Computed values

At the HSE06 level, cubic BeCr₂Se₄ (Fd3̄m) shows a calculated direct gap Eg^dir of 1.81 eV.